Simulation summary

With r2SCAN, we obtain for monoclinic Ag$_2$CuNpO$_6$ (space group C2/m) a nearest-neighbour bond length d(Cu–O) of 1.83 angstrom, a nearest-neighbour bond length d(Np–O) of 1.85 angstrom and a nearest-neighbour bond length d(Ag–O) of 2.23 angstrom.

With r2SCAN, we obtain for hexagonal Ti$_2$RhGa$_3$ (space group P6$_3$/mmc) a near-Fermi-level density of states (DOS, window half-width ≈ 0.4 eV) of 0.547 states/eV per atom.

Calculations on Ba7Sc6Al2O19 (space group P63/mmc) with r2SCAN yield an energy above the convex hull of 0.0 meV per atom, a cohesive energy E$_c$ of 6.37 eV/atom and a ρ of 5.13 g cm⁻³.

Calculations on electrons in Ba4InSbO8 (space group Cmmm) with r2SCAN + spin-orbit coupling yield a thermoelectric power at 300 K and a carrier density of 1e+18 cm⁻³ of -381 uV/K, a thermoelectric power at 300 K and a carrier density of 1e+19 cm⁻³ of -192 uV/K and a thermoelectric power at 300 K and a carrier density of 1e+20 cm⁻³ of -59 uV/K.

With r2SCAN shifted to the HSE06 gap, we obtain for monoclinic RbNp(SO$_4$)$_2$ (space group P2$_1$/c) a 589 nm refractive index for polarization 23° off the c-axis of 1.65, a real part of the refractive index at 589 nm with the electric field 47° off the a axis of 1.67 and a refractive index n along [010] at λ = 589 nm of 1.67.

Calculations on Sc4Cu3Ag (space group Pmmm) with r2SCAN yield a real part ε$_1$ of the complex permittivity for 633 nm light of -2.6 and a dielectric loss factor ε″ at 633 nm wavelength of 6.8.

Calculations on orthorhombic WCoB(001) surface (space group Pnma) (no spin) with r2SCAN yield a surface formation energy of 3.81 J/m2.

With r2SCAN+rVV10, we obtain for monoclinic AuH$_3$SI$_3$ (space group Pc) a nearest-neighbour bond length d(H–S) of 1.36 angstrom, a nearest-neighbour bond length d(H–I) of 2.39 angstrom and a nearest-neighbour bond length d(Au–I) of 2.64 angstrom.

Calculations on hexagonal BaSi$_2$ (space group P6/mmm) (-1% uniaxial strain along [11-20]) with r2SCAN yield a lowest Γ-point phonon frequency excluding acoustic modes (imaginary reported as negative) of -90.64 cm^-1.

With r2SCAN, we obtain for half-Heusler MgCuBi (space group F$\bar{4}$3m) a one-dimensional r.m.s. amplitude of vibration of magnesium atoms at 298 K of 0.115 angstrom, a one-dimensional r.m.s. amplitude of vibration of copper atoms at 298 K of 0.105 angstrom and a one-dimensional r.m.s. amplitude of vibration of bismuth atoms at 298 K of 0.089 angstrom.

With r2SCAN, we obtain for orthorhombic CaLaON (space group Pmma) a m$_e$* along a of 0.53 m_0, an electron effective mass along [001] of 0.78 m_0 and an electron effective mass along b of 0.86 m_0.

Calculations on Y3Ag4Sn2Si2 (space group Immm) with r2SCAN yield a 450 nm reflectance of 49 %, a 550 nm reflectance of 50 %, a 633 nm reflectance of 50 % and a 650 nm reflectance of 51 %.